Calculated properties

## ordered Hf0.875Zr0.125O2 (I-4m2, #119)
r2SCAN results
in-plane (ab) hole effective mass: 2.3 m_0
hole effective mass along [001]: 1.6 m_0

## Co2 Na5 S5 (I4mm, #107)
r2SCAN results
Co 3d electron count per atom (filled states): 7.4
centre of gravity of the occupied Co 3d states with respect to the Fermi energy: -2.71 eV
S 3p electron count per atom (filled states): 5.1
centre of gravity of the occupied S 3p states with respect to the Fermi energy: -2.38 eV